* Li4Ba3Sb4 in #71: r2SCAN+rVV10 (remark: metallic, and in good metals electrons carry most of the heat) Pugh's ratio B/G 1.32, longitudinal speed of sound 3.78 km/s, shear-wave speed cs 2.32 km/s, mean sound speed 2.56 km/s, TD 249 K, lower limit of lattice thermal conductivity 0.50 W/(m K)
* SrAu5Al3 in #63: r2SCAN cell volume per atom 20 Å3/atom
* ordered Mg0.75Zn0.25O in #221: r2SCAN's bands fitted to HSE06's (with spin-orbit coupling) band-gap energy of the bands employed, from HSE06 with spin-orbit coupling (SOC) 4.20 eV
* Ta6VPt in #200: r2SCAN (remark: metallic, and in good metals electrons carry most of the heat) Pugh's ratio B/G 2.03, longitudinal speed of sound 4.77 km/s, shear-wave speed cs 2.60 km/s, mean sound speed 2.90 km/s, TD 335 K, lower limit of lattice thermal conductivity 0.83 W/(m K)
* La4AuSe3 in P2/c: r2SCAN+rVV10 5d orbital population per La atom (occupied states) 2.2, centroid of the occupied La 5d PDOS (EF = 0) -2.75 eV, 4f orbital population per La atom (occupied states) 0.2, centroid of the occupied La 4f PDOS (EF = 0) -2.65 eV, 5d orbital population per Au atom (occupied states) 9.5, centroid of the occupied Au 5d PDOS (EF = 0) -5.17 eV
* CsH3Cu2S2O10 in #12: r2SCAN bulk modulus B 26 GPa
* CaCo2SiSb in #107, +1.2% biaxial strain parallel to (001): HSE06 frequency of the lowest Γ-point optical mode (negative values denote imaginary frequencies) 165.7 cm-1
* rhombohedral LaAlO3 in R-3c, interstitial La: r2SCAN with HSE06 band edges (+3/+2) charge transition level above the VBM 3.97 eV, (+3/+2) charge transition level below the CBM 1.34 eV, (+2/0) charge transition level above the VBM 4.83 eV, (+2/0) charge transition level below the CBM 0.48 eV
* InTi3N3 in #129: r2SCAN cell volume per atom 12 Å3/atom
* V2WP3 in #26: r2SCAN (remark: metallic, and in good metals electrons carry most of the heat) Pugh's ratio B/G 1.48, longitudinal speed of sound 6.56 km/s, shear-wave speed cs 3.91 km/s, mean sound speed 4.33 km/s, TD 539 K, lower limit of lattice thermal conductivity 1.4 W/(m K)
* SnSe(010) (Cmcm) grown on chalcopyrite CuAlTe2(001): r2SCAN+rVV10 with HSE06 band edges valence band offset Ev(film) − Ev(substrate) 1.15 eV, conduction band offset Ec(film) − Ec(substrate) -0.47 eV
* Mn5Mo in C2/m: LDA (remark: doubtful) magnetization M 1.2 μB/atom
* In8Ga2Sn in C2/m: r2SCAN plasma frequency 7.38 eV, rms Fermi velocity ⟨v_F²⟩^(1/2) 10.8 ×10⁵ m/s, resistivity–mean free path product (ρλ) 10.3 ×10⁻¹⁶ Ω m², plasma frequency along the direction where it is lowest 7.15 eV, largest principal value of ωp 7.73 eV, ρ0λ along the best axis 9.72 ×10⁻¹⁶ Ω m²
* HfVW in Imma, (013) surface: r2SCAN work function φ 3.9 eV
* Sr2CaMoO6 in #225, positive charge carriers (holes): HSE06+SOC maximum S²σ/τ at 300 K 32 ×10¹⁰ W/(m K² s), maximum S²σ/τ at 600 K 60 ×10¹⁰ W/(m K² s), maximum S²σ/τ at 900 K 72 ×10¹⁰ W/(m K² s)
* Hf2ZrInN in #123: r2SCAN cell volume per atom 18 Å3/atom